First-principles data

Compound & Symmetry & Theory & Result \\
\hline
YCuGeSe3 & Cmcm & r²SCAN & unit cell volume (24 atoms) 565.0 Å³ \\
LiTiPtGa & P4/nmm & PET-OMAD-S (machine-learned potential) & unit cell volume (8 atoms) 117.7 Å³ \\
Na2BiVO6 & R3 & PBE & unit cell volume (hexagonal axes, 30 atoms) 370.6 Å³ \\
C40 NbSi2 & P6422 & r²SCAN & unit cell volume 131.0 Å³; number of formula units Z 3; volume per atom 14.56 Å³ \\
NbCuSe2 & P63mc & PBEsol & unit cell volume (8 atoms) 146.2 Å³ \\
ZrTiAs & I4/mmm & r²SCAN & unit cell volume (Z = 4) 212.4 Å³ \\
Co2Pd7 & P-31m & PBEsol & unit cell volume 124.3 Å³; number of atoms in the cell 9; volume per atom 13.81 Å³ \\
Ag2ScAlO4 & C2/c & PBE & unit cell volume 405.8 Å³; number of formula units Z 4 \\
AuCd-type MoIr & - & r²SCAN & unit cell volume 59.17 Å³; number of atoms in the cell 4 \\
IrPtAl2 & Pmmm & HSE06 & unit cell volume 55.46 Å³; number of atoms in the cell 4 \\
LaAu2Ge2 & I4/mmm & r²SCAN0 & unit cell volume 206.9 Å³; number of atoms in the cell 10 \\
SnSiO4 & P-421m & r²SCAN+D3(BJ)-ATM & unit cell volume 117.2 Å³; number of atoms in the cell 12 \\